At the r2SCAN level, CsSrNbO4 [P21/m] shows an energy above the convex hull of 76 meV atom⁻¹, an atomization energy per atom of 5.71 eV/atom and a theoretical density of 4.01 g cm⁻³. At the r2SCAN level, CuPr₂O₄ [Cmce] (remark: 4f levels left out) shows an energy above the convex hull of 28 meV atom⁻¹, a theoretical density of 7.30 g cm⁻³ and a total magnetic moment without the 4f contribution of 0.00 μB per formula unit.